formula, space group, method, result
Rb3Cr4F12, R-3m, r2SCAN+U, "volume of the conventional unit cell (hexagonal axes, 57 atoms) 847.0 Å³"
ScPtSi, I41md, PBEsol, volume of the conventional unit cell (Z = 4) 211.9 Å³
BaNi2Cu3, P6/mmm, HSE06, volume of the conventional unit cell 96.04 Å³; number of formula units Z 1; volume per atom 16.01 Å³
tI16-B2CO, -, LDA, volume of the conventional unit cell (Z = 4) 99.46 Å³
Fe4Ni5, I4/mmm, r2SCAN, volume of the conventional unit cell (Z = 2) 199.4 Å³
B6N5P, P-6m2, GFN1-xTB (tight binding), volume of the conventional unit cell (Z = 1) 121.3 Å³
K4Cr5O10, R-3m, r2SCAN, "volume of the conventional unit cell (hexagonal axes, Z = 3) 673.2 Å³"
Mo4Ru3Al, P4/mmm, HSE06, volume of the conventional unit cell 115.8 Å³; number of formula units Z 1
PbZn2PSb, P4mm, MACE-MPA-0 (machine-learned potential), volume of the conventional unit cell 129.5 Å³; number of atoms in the cell 5
BaSr4In5, P4/mmm, r2SCAN, volume of the conventional unit cell 347.7 Å³; number of formula units Z 1
RuBC, Amm2, vdW-DF3-opt1, volume of the conventional unit cell 54.16 Å³; number of formula units Z 2
Sc4CuAgAl2, P4/mmm, LDA, volume of the conventional unit cell (Z = 1) 144.9 Å³
MgAg5Al2, I4/mmm, r2SCAN, volume of the conventional unit cell 268.2 Å³; number of atoms in the cell 16
NiSn, Pm-3m, PBEsol, volume of the conventional unit cell 31.41 Å³; number of atoms in the cell 2
GaAlN2, R3m, PBEsol, volume of the conventional unit cell (hexagonal axes) 131.1 Å³; number of formula units Z 3
chalcopyrite cadmium silicon phosphide, -, r2SCAN+D4, volume of the conventional unit cell (16 atoms) 336.2 Å³
FeThBr6, P1, r2SCAN+U+rVV10, volume of the conventional unit cell (Z = 1) 258.4 Å³; volume per atom 32.30 Å³
CaY2H6, Immm, r2SCAN, volume of the conventional unit cell 218.0 Å³; number of atoms in the cell 18
LaTiO2N, I212121, HSE06+D3, volume of the conventional unit cell 236.2 Å³; number of atoms in the cell 20
HfPt3Si4, Pm, PBE, volume of the conventional unit cell 131.0 Å³; number of atoms in the cell 8
KO3Cl phase II, R3m, MACE-MPA-0+D3(BJ) (machine-learned potential), "volume of the conventional unit cell (hexagonal axes, Z = 3) 263.2 Å³"
Cs2MgBrClI2, Immm, PBEsol, volume of the conventional unit cell 523.9 Å³; number of formula units Z 2
AgCu2Sn, P3m1, vdW-DF-cx, volume of the conventional unit cell 66.64 Å³; number of formula units Z 1
LiSbSe2, P3m1, MACE-MPA-0 (machine-learned potential), volume of the conventional unit cell (Z = 1) 118.1 Å³